Calculated properties

We ran HSE06 with spin-orbit coupling on Tl4CaO3 (space group R-3m) and found that its difference between the direct and fundamental band gaps (HSE06+SOC) is 0.00 eV and its Eg(HSE06) − Eg(HSE06+SOC) is 0.11 eV.